Calculated properties

When SnNi<sub>6</sub>Rh<sub>8</sub>Ge [Cmmm, orthorhombic] is calculated with PBEsol, the volume of the conventional unit cell is 408.6 Å³, the number of atoms in the cell is 32 and the volume per atom is 12.77 Å³.

When RaGeO3 [P212121] is calculated with r2SCAN, the volume of the conventional unit cell is 363.0 Å³ and the number of atoms in the cell is 20.

When zinc-blende MgTe is calculated with PBEsol (remark: doubtful), the volume of the conventional unit cell (8 atoms) is 266.6 Å³.

When AlBP<sub>2</sub> [C2/m, monoclinic] is calculated with rev-vdW-DF2, the volume of the conventional unit cell (Z = 4) is 252.2 Å³.

When C<sub>12</sub>H<sub>10</sub>Cl<sub>2</sub>HgN<sub>2</sub>O<sub>4</sub> [P-1, triclinic] is calculated with rVV10, the volume of the conventional unit cell (31 atoms) is 344.1 Å³.

We ran r2SCAN+D3(BJ) on SnS<sub>2</sub> [P2<sub>1</sub>/c, monoclinic] and found that its volume of the conventional unit cell is 329.4 Å³ and its number of formula units Z is 4.

We ran r2SCAN on Al2Hf3N5 [R3m] and found that its volume of the conventional unit cell (hexagonal axes) is 353.4 Å³ and its number of atoms in the cell is 30.

When TiCdAg<sub>2</sub>S<sub>2</sub>Se<sub>2</sub> [Fmm2, orthorhombic] is calculated with SevenNet-l3i5 (machine-learned potential), the volume of the conventional unit cell (32 atoms) is 827.9 Å³.

When Nd2CoO4 [Fmmm] is calculated with MACE-MPA-0 (machine-learned potential) (remark: not the ground state), the volume of the conventional unit cell is 369.6 Å³ and the number of formula units Z is 4.

We ran r2SCAN on CdTl<sub>3</sub>Sb [P2<sub>1</sub>/m, monoclinic] and found that its volume of the conventional unit cell (Z = 2) is 285.4 Å³.

We ran r2SCAN on Ni16CuGa15 [Fm-3m] and found that its volume of the conventional unit cell (Z = 4) is 1517 Å³.

When CuAg<sub>7</sub> [Fmmm, orthorhombic] is calculated with HSE12s, the volume of the conventional unit cell (Z = 4) is 551.5 Å³.

When GaHoBr<sub>6</sub> [C2/m, monoclinic] is calculated with r2SCAN+rVV10, the volume of the conventional unit cell (32 atoms) is 1065 Å³.

We ran Stillinger-Weber (force field) on Zn<sub>3</sub>SeTe<sub>2</sub> [C222, orthorhombic] and found that its volume of the conventional unit cell (24 atoms) is 635.1 Å³ and its volume per atom is 26.46 Å³.

We ran MS-B86bl on Al<sub>3</sub>Ga<sub>2</sub>InAs<sub>6</sub> [P3m1, trigonal] and found that its volume of the conventional unit cell is 291.7 Å³ and its number of atoms in the cell is 12.

We ran HSE06 on Al<sub>4</sub>NiRh<sub>3</sub> [P4/mmm, tetragonal] and found that its volume of the conventional unit cell (8 atoms) is 102.1 Å³.